Calculated properties

crystal; symmetry; method; result
orthorhombic NaNpO2(OH)2; P2_12_12_1, No. 19; r²SCAN+U; "unit cell volume 360.0 Å³; number of formula units Z 4"
ZrTi3O8; C222; PET-OMat-S (machine-learned potential); "unit cell volume 298.5 Å³; number of atoms in the cell 24"
hexagonal MnWP2; P6_3/mmc, No. 194; LDA; "unit cell volume 102.8 Å³; number of formula units Z 2"
orthorhombic BaV2O6; C222, No. 21; r²SCAN+U; "unit cell volume 852.1 Å³; number of atoms in the cell 54; volume per atom 15.78 Å³"
Rb2TaMnF6; Fm-3m; SCAN; unit cell volume (40 atoms) 625.3 Å³
monoclinic Zr2CoRhAs2; Pm, No. 6; r²SCAN; "unit cell volume 420.2 Å³; number of atoms in the cell 24"
triclinic ordered TaSb1.5As0.5; P1, No. 1; PBEsol; "unit cell volume 125.4 Å³; number of atoms in the cell 6"
orthorhombic Rb4MnCo3F12; Cmmm, No. 65; PBE+U; "unit cell volume (Z = 2) 596.8 Å³; volume per atom 14.92 Å³"
Sr2IrGa2; C2/m; r²SCAN; "unit cell volume (20 atoms) 512.6 Å³; volume per atom 25.63 Å³"
tetragonal Ti2Mo2Rh; I4/mmm, No. 139; PET-OMat-S (machine-learned potential); unit cell volume (Z = 2) 154.6 Å³
tetragonal LaRu2Sb2; I4/mmm, No. 139; r²SCAN; "unit cell volume 220.2 Å³; number of atoms in the cell 10"
TbHg; Pm-3m; r²SCAN; unit cell volume (Z = 1) 50.94 Å³
LaPdP; P-6m2; rev-vdW-DF2; "unit cell volume 62.76 Å³; number of atoms in the cell 3"
orthorhombic Ca2MgCdF8; Pmm2, No. 25; PBE+D3(BJ); "unit cell volume 152.6 Å³; number of atoms in the cell 12"
trigonal Sn8C7Ge; P3m1, No. 156; rev-vdW-DF2; unit cell volume (16 atoms) 280.9 Å³
A15 V3Ge; -; r²SCAN; "unit cell volume 106.3 Å³; number of formula units Z 2"